Simulation summary

Calculations on a NiS(10-11)/In(101) junction with r2SCAN+rVV10 yield a shortest distance across of 2.56 Å. With HSE06 hybrid DFT, we obtain for the (100) facet of ordered Mg<sub>0.75</sub>Hg<sub>0.25</sub>Se (No. 215) (top layer Hg (out of MgHg), then 2 Se, from the bulk band edges) a surface ionization energy of 6.53 eV.